Simulation summary

PrVGe3 (P63/mmc) was studied in DFT-r2SCAN, where its Pr 5d partial density of states at the Fermi level per eV per Pr atom equals 0.057, its V 3d partial density of states at the Fermi level per eV per V atom equals 0.45, its Ge 4s partial density of states at the Fermi level per eV per Ge atom equals 0.002 and its Ge 4p partial density of states at the Fermi level per eV per Ge atom equals 0.059.

The H interstitial in strontium aluminum selenide SrAl2Se4 (Cccm) was studied in r2SCAN+rVV10 with HSE06 band edges, where its (+/-) transition level above the valence band equals 2.03 eV and its (+/-) transition level below the conduction band equals 2.07 eV.

Within PBEsol+SOC, YScSe2 (R-3m) is found to have a density of states N(E) averaged over approximately EF ± 0.2 eV of 0.554 states/eV per atom and an avg. Fermi velocity vF of 6.250 10⁵ m/s.

Y8InSb3Te4 (R-3m) was studied in r2SCAN+rVV10, where its volume equals 29.5 Å3/atom.

cesium hexafluorotantalate (R-3) was studied in r2SCAN+rVV10, where its crystal density equals 5.18 g/cm³, its energy above the convex hull of competing phases equals -62 meV/atom and its energy of cohesion equals 5.37 eV per atom.

CdSiAsP (I212121) (T/K = 300) was studied in DFT-r2SCAN, where its lattice thermal conductivity κL of an individual 100 nm crystallite along the a axis equals 3.3 W/m·K, its lattice thermal conductivity κL of an individual 100 nm crystallite along the b axis equals 3.1 W/m·K and its phonon thermal conductivity in the c direction inside one 100 nm grain equals 2.5 W/m·K.

Within DFT-r2SCAN, La5GdN6 (P1) is found to have an electron effective mass for density of states calculations of 1.5 m0, an effective density of states in the conduction band at 300 K of 4.4e+19 cm⁻³, a spacing of the two lowest conduction bands in the spin channel of the CBM of 0.36 eV, an opposite-spin CB edge relative to the overall CB minimum of 0.02 eV, an effective mass of a hole (m*h) of 0.74 m0 and a DOS effective mass m*_DOS (holes) of 0.92 m0.

Within DFT-PBEsol, a (100)-oriented Na2TlPS4 surface (I-42m) (d_slab = 3.5 Å) is found to have a surface ionization energy of 5.64 eV.

Within DFT-r2SCAN, tetragonal magnesium cobalt hydride (T/K = 300) is found to have a lattice thermal conductivity κL of an individual 100 nm crystallite along the a axis of 6.9 W/m·K, a lattice thermal conductivity κL of an individual 100 nm crystallite along the b axis of 6.9 W/m·K and a phonon thermal conductivity in the c direction inside one 100 nm grain of 5.9 W/m·K.

the strontium silver chromium telluride SrAgCrTe3 (P21/m) was studied in r2SCAN+rVV10, where its K0 equals 42 GPa.

Within r2SCAN+U, the manganese iron fluoride MnFeF4 (P21/c) is found to have a hull distance of 2 meV/atom and a crystal density of 4.06 g/cm³.

SrCaZnSbAs (Cmc21) (T/K = 600) was studied in r2SCAN+rVV10, where its lattice thermal conductivity along the a axis equals 1.7 W/m·K, its κph ∥ b equals 1.0 W/m·K and its κL along c equals 1.1 W/m·K.

Y6BiAs2S3 (C2/m) was studied in DFT-r2SCAN, where its Bi-site Vzz equals -3.97 ×10²¹ V/m², its (Vxx − Vyy)/Vzz at the Bi site equals 0.45, its magnitude of CQ(Bi) equals 40.5 MHz, its highest NQR transition frequency for Bi equals 6.64 MHz, its As-site Vzz equals 2.02 ×10²¹ V/m² and its (Vxx − Vyy)/Vzz at the As site equals 0.05.

Y6As2Te3Se (C2/m) was studied in r2SCAN+rVV10, where its K0 equals 74 GPa.

KBa4Sb3O (I4/mcm) (T/K = 600) was studied in r2SCAN+rVV10, where its median free path ℓ of the phonons that carry heat equals 13 nm, its median vg (heat carriers) equals 1.8 km/s and its thermal-conductivity-weighted median phonon lifetime equals 7.1 ps.

Within DFT-r2SCAN, the gallium aluminum antimonide GaAl2Sb3 (Cc) is found to have a unit-cell parameter a of 7.550 Å, a b of 13.08 Å and a lattice constant c of 7.541 Å.